First-principles data

PBEsol predicts that monoclinic Zr2NbC2 (space group C2/c) has a phonon-limited resistivity at 300 K of 26.3 μΩ cm.
HSE06 + spin-orbit coupling predicts that conduction-band electrons in tetragonal Cu2InAlSe4 (space group I-42m) has a highest power factor over relaxation time (with a coefficient of at least 100 microvolt per K, 600 K) of 3.9 ×10¹⁰ W/(m K² s) and a highest power factor over relaxation time (with a coefficient of at least 100 microvolt per K, 900 K) of 8.7 ×10¹⁰ W/(m K² s).
r²SCAN with HSE06 band edges gives Cd_Ag in wurtz-stannite AgCd2GaS4 (growth conditions giving the lowest defect formation energy) (remark: further charges may be stable) a formation energy with Fermi level in mid gap of -0.17 eV.
r²SCAN+U gives 6H-Ba3Cr2WO9 (space group P63/mmc) a rms displacement along one axis at 0 K (Ba) of 0.035 Å, a rms displacement along one axis at 0 K (Cr) of 0.036 Å, a rms displacement along one axis at 0 K (W) of 0.025 Å and a rms displacement along one axis at 0 K (O) of 0.055 Å.
the RPA on formation and cohesion (on r²SCAN's orbitals) gives tetragonal Si2BP (space group I-42d) a cohesive energy by the RPA of 4.68 eV per atom and a formation energy by the RPA of -0.22 eV per atom.
r2SCAN predicts that a dilute Al impurity in C14 Laves phase TiFe2 (space group P63/mmc) (remark: it replaces Fe) has a heat of solution at saturation of 0.10 eV and a change of volume of 1.4 Å³ per solute atom.
r2SCAN gives rhombohedral La2Au6Ga3 (space group R-3c) a mean Bader charge (La) of 1.71 e, a mean Bader charge (Au) of -0.79 e and a mean Bader charge (Ga) of 0.44 e.
HSE06 gives orthorhombic ZnBe2Te3 (space group Cmc21) a computed band gap of 2.76 eV.
r2SCAN gives monoclinic La2Pt2Cu (space group C2/m) a mean Bader charge (La) of 1.55 e, a mean Bader charge (Pt) of -1.42 e and a mean Bader charge (Cu) of -0.26 e.
r2SCAN gives the Sc_Al–V_Al complex in AlN (aluminum nitride) (remark: Sc_Al–v_Al can rearrange into a lower defect) a transition level above valence band (+1/0) of 0.26 eV, a transition level above valence band (0/-1) of 1.29 eV, a transition level above valence band (-1/-2) of 1.96 eV and a transition level above valence band (-2/-3) of 2.27 eV.
r2SCAN predicts that CaRh2PdGa4 (space group R-3m) has a unscreened plasma energy of free electrons of 4.54 eV, a least unscreened plasma energy over polarisations of 2.31 eV, a lowest plasmon of 13.98 eV, a plasmonic quality −ε1/ε2 at 633 nm of 0.54, a sunlight absorbed by an opaque piece of 39 % and a daylight through a 10 nm film of 36 %.
r²SCAN + spin-orbit coupling gives hole-type charge carriers in rhombohedral barium bismuthate (space group R-3) (remark: The undoped crystal's own electrons and holes change the coefficient by 10 μV/K or more up to 10¹⁸ per cm³ at 300 K, up to 10²⁰ at 600 K and up to 10²⁰ at 900 K, and the second set's often at heavier doping and lower temperature too. Those values, of which some even have their sign reversed, hang on the gap, and on giving electrons and holes the same relaxation time. r2SCAN usually makes a gap too narrow. HSE06 gives these bands a gap of 0.67 eV) a Seebeck coefficient at 900 K (doping 1e+18 per cm³) of -61 μV/K, a Seebeck coefficient at 900 K (doping 1e+19 per cm³) of -27 μV/K, a Seebeck coefficient at 900 K (doping 1e+20 per cm³) of 212 μV/K and a Seebeck coefficient at 900 K (doping 1e+21 per cm³) of 137 μV/K.
r²SCAN+rVV10 shifted to the HSE06 gap predicts that C12H12CuN8 (space group P-1) has a computed onset above band gap of 0.00 eV, an onset of direct absorption at 10 per μm of 3.63 eV, a direct absorption at 589 nm of 0.00 per μm and an efficiency of an ideal solar cell 0.5 μm thick by direct absorption of 7.5 %.
r2SCAN gives cubic Tb3Ni6Ga2 (space group Im-3m) a plasma energy in r2SCAN of 2.15 eV, a resistivity at 300 K of a square wire 8 nm wide in r2SCAN of 160.8 μΩ cm, a phonon-limited resistivity at 77 K by Ziman's formula in r2SCAN of 22.89 μΩ cm, a Drude lifetime of the electrons at 300 K of 8.11 fs, a rise of the phonon-limited resistivity with temperature at 300 K in r2SCAN of 0.354 % per K and a ratio of the highest to the lowest resistivity by direction in r2SCAN of 1.00.
HSE06 predicts that orthorhombic Ca3CrN3 (space group Cmcm) has a computed band gap of 1.64 eV.
r²SCAN+D3(BJ) gives monoclinic Nb4C2SeSTe2 (space group Cm) ((100) biaxial strain, ε = +1%) a lowest optical phonon at the zone centre (negative if imaginary) of 94.66 cm⁻¹.
r2SCAN predicts that orthorhombic MgAg5 (space group Amm2) has a width of hyperbolic range of 0.00 eV and a mean interband ε2 from 800 to 2500 nm of 26.
r2SCAN predicts that trigonal PbB2O3F2 (space group P31m) (at 600 kelvin) has a frequency below which heat is carried (50%) of 69 cm-1 and a frequency below which heat is carried (90%) of 638 cm-1.
r²SCAN+rVV10 gives monoclinic W2SeS3 (space group Pm) an energy above hull of 3 meV/atom, a cohesive energy of 5.62 eV/atom, a density of 8.01 g/cm³ and a formation energy with spin-orbit coupling of -0.813 eV/atom.
r²SCAN+rVV10 gives CaAl2Se4 (space group Cccm) a mean Bader charge (Ca) of 1.56 e, a mean Bader charge (Al) of 2.23 e and a mean Bader charge (Se) of -1.51 e.
optPBE-vdW gives tetragonal MgCu2GeTe4 (space group I-42m) a bulk modulus of 43 GPa.
LDA predicts that trigonal Nb2W2CN3 (space group P3m1) has a density of states within about 0.2 eV of the Fermi level of 0.261 states/eV per atom.
r²SCAN+rVV10 gives tetragonal CuGa2AsTe2 (space group I-4m2) a shear modulus of 33 GPa and a Young's modulus of 84 GPa.
r²SCAN+U predicts that BaCo2(AsO4)2 (space group R-3) (remark: the magnetic order is undecided) has a largest atomic moment of 2.62 μB, a magnetisation of 0.41 T and a lead of parallel spins over the best other order of 0.0 meV per magnetic atom. Experimentally, BaCo2(AsO4)2 (R-3) has an ordered moment of 2.9 μB (single crystal, for Co, 4.2 K, helimagnetic, moments in (001) plane, neutron diffraction).
LDA gives monoclinic Cu2AlInW4O16 (space group C2) (remark: doubtful: it includes the strain energy of another functional's geometry) an energy of formation of -2.27 eV/atom.
r2SCAN gives WC-type hafnium monosulfide (space group P-6m2) a tensile strain at the peak stress of 36 % and an ideal tensile strength along c of 50.2 GPa.
r²SCAN with HSE06 band edges predicts that tetragonal AgCu2PS4 (space group I-42m) (remark: only lower bounds) has a p type limit above valence band of -0.81 eV and a n type limit below conduction band of 1.48 eV.
HSE06 + spin-orbit coupling gives holes in BeCdSn2As4 (space group I-4) a highest power factor over relaxation time (with a coefficient of at least 100 microvolt per K, 300 K) of 5.6 ×10¹⁰ W/(m K² s) and a highest power factor over relaxation time (with a coefficient of at least 100 microvolt per K, 600 K) of 24 ×10¹⁰ W/(m K² s).
r2SCAN predicts that orthorhombic SrHo2S4 (space group Pnma) (at 600 kelvin) has a cubic forces at classical thermal displacements percent of harmonic of 25, a four phonon percent of heat carrying phonons scattering of 13 and a tunnelling percent of conductivity of 18.
r2SCAN predicts that TbTl (space group Pm-3m) has a shear modulus of 19.7 GPa, a Young's modulus of 53.3 GPa, a Poisson ratio of 0.35, a density of 11.2 g/cm³, a hydrostatic bulk modulus of 61.0 GPa and a universal anisotropy index of 3.2.
r2SCAN predicts that ScNi (space group Pnma) has a states at the Fermi level per eV per atom of its element (Sc 3d) of 0.76 and a states at the Fermi level per eV per atom of its element (Ni 3d) of 0.27.
r²SCAN+rVV10 with HSE06 band edges gives V_La in rhombohedral SrLaSbTe (space group R3m) (growth conditions giving the lowest defect formation energy) (remark: further charges may be stable) a formation energy with Fermi level at valence band top (charge +3) of 2.33 eV, a formation energy with Fermi level at valence band top (charge +2) of 2.27 eV, a formation energy with Fermi level at valence band top (charge +1) of 2.44 eV, a formation energy with Fermi level at valence band top (charge -1) of 3.76 eV, a formation energy with Fermi level at valence band top (charge -2) of 4.27 eV and a formation energy with Fermi level at valence band top (charge -3) of 4.82 eV.